DFT results

Calculations on Al31W in Pm-3m with r2SCAN yield a net moment of 0.00 μB/formula unit.
Calculations on VAlO3 in Pm-3m with r2SCAN+rVV10 (remark: another spin order may be lower) yield a net moment of 2.0 μB/formula unit.